Computed values

At the LDA level, β-PtO2 (space group Pnnm) shows a volume of 10.4 Å³/atom.